DFT results

Formula	Space group	Functional	Reflectivity for light of wavelength 450 nm [%]	Reflectivity for light of wavelength 550 nm [%]	Reflectivity for light of wavelength 633 nm [%]	Reflectivity for light of wavelength 650 nm [%]
Al2Au4CaSc	R-3m	DFT-r2SCAN	53	60	68	68
LaMgP2Pd2	P-3m1	DFT-r2SCAN	35	35	31	31
Cu2MgSi2	I4/mmm	DFT-r2SCAN	41	50	40	38
Cu5NbPd6	Cmmm	DFT-r2SCAN	64	66	64	64